Simulation summary

r²SCAN gives Ag2Te2Se (R-3m) an adsorption energy of OH by r2SCAN of 0.79 eV, an adsorption energy of OOH by r2SCAN of 4.17 eV and an adsorption energy of OH less that of OOH by r2SCAN of -3.373 eV.